According to PBEsol+DMFT, Ti₃Se (Cmcm) has an electronic specific heat coefficient C_el/T of 8.852 mJ/(mol K²).
At the PBEsol+DMFT level, AuNiCo6In4 (P3m1) shows an electronic specific heat coefficient C_el/T of 79.94 mJ/(mol K²).
At the PBEsol+DMFT level, Fe2PtAl3 (P4/mmm) (-1% uniaxial strain along [100]) shows an electronic specific heat coefficient C_el/T of 19.404 mJ/(mol K²).
According to PBEsol+DMFT, TaPd (P4/mmm) has an electronic specific heat coefficient C_el/T of 3.522 mJ/(mol K²).
At the PBEsol+DMFT level, Ti₃In₂(101̄1) surface (R3̄m) (thickness t = 7.8 Å) shows an electronic specific heat coefficient C_el/T of 21.250 mJ/(mol K²).
According to PBEsol+DMFT, Fe₂AgAl₃ (P4/mmm) has an electronic specific heat coefficient C_el/T of 25.596 mJ/(mol K²).
According to PBEsol+DMFT, YRhPtZn (F4̄3m) has an electronic specific heat coefficient C_el/T of 6.584 mJ/(mol K²).
According to PBEsol+DMFT, HfNb3C2N2 (P3m1) has an electronic specific heat coefficient C_el/T of 7.768 mJ/(mol K²).
According to PBEsol+DMFT, TiPt₇ (I4/mmm) has an electronic specific heat coefficient C_el/T of 17.744 mJ/(mol K²).
At the PBEsol+DMFT level, Cr₂NbWN₄ (P3m1) ((0001)-plane biaxial strain: -0.8%) shows an electronic specific heat coefficient C_el/T of 10.016 mJ/(mol K²).
According to PBEsol+DMFT, MoPt₂ (Immm) has an electronic specific heat coefficient C_el/T of 4.701 mJ/(mol K²).
According to PBEsol+DMFT, V6AlGa (Pm-3) (1 + 1 superlattice) has an electronic specific heat coefficient C_el/T of 61.296 mJ/(mol K²).
At the PBEsol+DMFT level, HfMoW₂Si₄ (Pmmm) shows an electronic specific heat coefficient C_el/T of 11.320 mJ/(mol K²).
According to PBEsol+DMFT, Sc₂NiIn₈ (P4/mmm) has an electronic specific heat coefficient C_el/T of 8.89 mJ/(mol K²).
According to PBEsol+DMFT, Zr2VS2Se4 (P3m1) has an electronic specific heat coefficient C_el/T of 33.165 mJ/(mol K²).
At the PBEsol+DMFT level, RbCuCl₃ (I4/mcm) shows an electronic specific heat coefficient C_el/T of 1.830 mJ/(mol K²).
According to PBEsol+DMFT, Sr₂PtCoSi₂ (P4̄m2) has an electronic specific heat coefficient C_el/T of 8.568 mJ/(mol K²).
At the PBEsol+DMFT level, MgLaCo₂P₂ (P3̄m1) shows an electronic specific heat coefficient C_el/T of 10.206 mJ/(mol K²).
According to PBEsol+DMFT, TaCo₃(100) surface (I4/mmm) (thickness t = 5.4 Å) has an electronic specific heat coefficient C_el/T of 47.92 mJ/(mol K²).
At the PBEsol+DMFT level, Fe₂TlS₂(100) surface (I4/mmm) (thickness t = 3.6 Å) shows an electronic specific heat coefficient C_el/T of 38.220 mJ/(mol K²).
At the PBEsol+DMFT level, Cu₃NiAl₆ (Amm2) shows an electronic specific heat coefficient C_el/T of 8.80 mJ/(mol K²).
At the PBEsol+DMFT level, V₃Hg (Pm3̄n) shows an electronic specific heat coefficient C_el/T of 37.052 mJ/(mol K²).
At the PBEsol+DMFT level, TiTa₃ (P4/nmm) shows an electronic specific heat coefficient C_el/T of 17.432 mJ/(mol K²).
At the PBEsol+DMFT level, Ni3Si (Fm-3m) shows an electronic specific heat coefficient C_el/T of 7.572 mJ/(mol K²).